Computed values

formula	space group	functional	remark	result
cubic TlK₂SbBr₆	Fm3̄m	PET-OMat-S (machine-learned potential)	-	cell volume V 1681 Å³; number of formula units Z 4; volume per atom 42.02 Å³
rhombohedral Ga₈Pt₆Ge	R3̄	PBEsol	-	cell volume V (hexagonal axes) 737.7 Å³; number of atoms in the cell 45
trigonal ordered CdS₀.₂₅Se₀.₅Te₀.₂₅	P3m1	Stillinger-Weber (force field)	-	cell volume V 227.1 Å³; number of atoms in the cell 8
rhombohedral AuNi	R3̄m	HSE06	doubtful	cell volume V (hexagonal axes, Z = 3) 90.35 Å³
orthorhombic MoV₂Ge₆	C222	vdW-DF2	-	cell volume V 298.7 Å³; number of atoms in the cell 18
cubic LiAu₃	Pm3̄m	PET-OMat-S (machine-learned potential)	-	cell volume V (4 atoms) 66.80 Å³
rhombohedral Bi₂CaS₄	R3̄m	r2SCAN	-	cell volume V (hexagonal axes, 42 atoms) 1099 Å³
rhombohedral VTiO₃	R3c	PET-OMat-S+D3(BJ) (machine-learned potential)	-	cell volume V (hexagonal axes) 319.7 Å³; number of formula units Z 6; volume per atom 10.66 Å³
BaCaRe2H18	P-3m1	PBE	-	cell volume V 207.0 Å³; number of atoms in the cell 22
tetragonal GaCuPt₂	P4/mmm	r2SCAN	-	cell volume V (Z = 1) 55.84 Å³
cubic AuSr₂As	Fm3̄m	r2SCAN+D3(BJ)	-	cell volume V (Z = 4) 432.3 Å³
GaN (gallium nitride)	-	PBE+D3	-	cell volume V (Z = 2) 47.90 Å³
LiNb13O33	C2/m	r2SCAN+D3(BJ)	-	cell volume V 1315 Å³; number of formula units Z 2
HfSn9O20	C2/m	r2SCAN	-	cell volume V (Z = 2) 729.0 Å³
monoclinic Zn₃MgGe₂O₈	Cm	r2SCAN	-	cell volume V 268.0 Å³; number of formula units Z 2
trigonal TiHfC₂	P3m1	PET-OMAD-S (machine-learned potential)	-	cell volume V 53.64 Å³; number of formula units Z 1
cubic CuLiO₂	Fd3̄m	r2SCAN+U	-	cell volume V 546.6 Å³; number of atoms in the cell 64
cubic ZnNi₆Mn	Fm3̄m	r2SCAN	-	cell volume V (32 atoms) 353.9 Å³
TaNbPd10Ag4	Cmmm	r2SCAN	-	cell volume V 501.5 Å³; number of formula units Z 2
GeSn3O8	P2/m	PBEsol	-	cell volume V 137.3 Å³; number of formula units Z 1
monoclinic SnNa₄O₃	Cc	PBE	-	cell volume V 563.8 Å³; number of formula units Z 4; volume per atom 17.62 Å³
Li4Cr2TcO7	P1	r2SCAN+rVV10	-	cell volume V (14 atoms) 120.3 Å³
tetragonal ordered In₀.₆Al₀.₄P	I4̄m2	r2SCAN+D4	-	cell volume V 466.2 Å³; number of atoms in the cell 20
rhombohedral Sn₂Cu₃Pd₃	R3̄m	r2SCAN	-	cell volume V (hexagonal axes) 361.7 Å³; number of atoms in the cell 24